DFT results

* PbZn₄S₃Se₂ (space group R3m, no. 160): MACE-MPA-0 (machine-learned potential) volume of the conventional unit cell (hexagonal axes) 727.7 Å³, number of atoms in the cell 30
* Co2RuO4 (space group Imma): DFT (r2SCAN) unit cell volume 280.0 Å³, number of formula units Z 4